First-principles data

Task: estimate the r²SCAN result for hexagonal La2O3.
Answer: shear modulus (VRH average) 42.71 GPa, polycrystalline Young's modulus (Hill) 114.8 GPa, elastic stiffness constant C11 212.4 GPa, elastic stiffness constant C12 127.0 GPa, elastic stiffness constant C13 85.16 GPa and elastic stiffness constant C33 133.7 GPa